Computed values

At the r2SCAN meta-GGA level, tetragonal Sc₂ZrZn (space group #123) (remark: doubtful) shows a ⟨v_F⟩ of 2.422 10⁵ m/s.